Compound; Space group; Functional; Result
CrCu5F8; R-3m, No. 166; PBE+U; "conventional cell volume (hexagonal axes) 589.7 Å³; number of formula units Z 3"
Mn2I3Cl; C2; r2SCAN+U+rVV10; "unit cell volume 436.1 Å³; number of formula units Z 2"